Calculated properties

When rhombohedral Sn<sub>2</sub>Cd<sub>3</sub>MgO<sub>8</sub> (space group R-3m) is calculated with r2SCAN, the lowest zone-centre optic mode frequency (negative when imaginary) is 71.71 cm^-1, the average κ<sub>L</sub> at room temperature is 9.339 W m⁻¹ K⁻¹, the κ<sub>ph</sub>(300 K) perpendicular to the c axis is 8.499 W m⁻¹ K⁻¹, the κ<sub>L</sub> along the c axis at room temperature is 11.02 W m⁻¹ K⁻¹ and the isotopically pure lattice thermal conductivity κ<sub>pure</sub> at room temperature, averaged over x, y and z is 9.524 W m⁻¹ K⁻¹.
When MgBe5S2Te4 (space group P3m1) (-3% uniaxial strain along [0001]) is calculated with CHGNet 0.3.0+D3(BJ) (machine-learned potential), the lowest zone-centre optic mode frequency (negative when imaginary) is 14.83 cm^-1.
When rhombohedral Au<sub>4</sub>CaSb<sub>2</sub> (space group R-3m) is calculated with optB88-vdW, the lowest zone-centre optic mode frequency (negative when imaginary) is -43.57 cm^-1.
When tetragonal LiRbO (space group P4/nmm) is calculated with LDA (remark: doubtful: it relaxed to a cell whose proportions differ from the given one's by over 8%), the lowest zone-centre optic mode frequency (negative when imaginary) is 80.17 cm^-1.
We ran MACE-MPA-0 (machine-learned potential) on orthorhombic Ti<sub>6</sub>N (space group Cmmm) and found that its lowest zone-centre optic mode frequency (negative when imaginary) is 74.26 cm^-1.
We ran HSE06 on rhombohedral PtTe (space group R3m) and found that its lowest zone-centre optic mode frequency (negative when imaginary) is 78.11 cm^-1.
When orthorhombic sulfurous anhydride (SO<sub>2</sub>) (space group Aea2) (at p = 2 GPa) is calculated with LDA, the lowest zone-centre optic mode frequency (negative when imaginary) is 84.77 cm^-1.
When monoclinic CdPb<sub>2</sub>S<sub>2</sub>Se (space group Cm) is calculated with PBEsol, the lowest zone-centre optic mode frequency (negative when imaginary) is 34.76 cm^-1.
When rhombohedral BiLu<sub>2</sub>SbO<sub>6</sub> (space group R3) (+1% biaxial strain in (0001), no Poisson relaxation) is calculated with PBEsol, the lowest zone-centre optic mode frequency (negative when imaginary) is 64.47 cm^-1, the average electronic part of the relative permittivity is 4.939, the mean long-wavelength refractive index is 2.222 and the birefringence Δn (n<sub>e</sub> − n<sub>o</sub>) is -0.059.
We ran r2SCAN on orthorhombic Al<sub>3</sub>InPAs<sub>3</sub> (space group Pmm2) (uniaxially strained by -3% along [010]) and found that its lowest zone-centre optic mode frequency (negative when imaginary) is 59.92 cm^-1, its average electronic part of the relative permittivity is 8.677 and its mean long-wavelength refractive index is 2.946.
When rhombohedral ThOHBr (space group R-3m) (at the lattice parameters of ThOHCl) is calculated with r2SCAN+D3(BJ), the lowest zone-centre optic mode frequency (negative when imaginary) is 66.49 cm^-1.
We ran PBEsol on tetragonal RhTa (space group P4/nmm) and found that its lowest zone-centre optic mode frequency (negative when imaginary) is 119.8 cm^-1.